Computed values

| formula | symmetry | system | functional | electronic density of states near the Fermi level (within about 0.2 eV) [states/eV per atom] | mean magnitude of the group velocity on the Fermi surface [10⁵ m/s] |
|---|---|---|---|---|---|
| body-centered cubic columbium | - | at 6 GPa | vdW-DF-cx | 1.493 | 5.748 |
| ZrPd<sub>2</sub> | I4/mmm, tetragonal | - | DFT (LDA) | 0.604 | 4.182 |
| MgPt | P-6m2, hexagonal | lattice fixed to that of LiPt | DFT-PBEsol | 0.449 | 8.186 |
| RuAu | P-6m2, hexagonal | - | DFT (LDA) | 1.454 | 3.373 |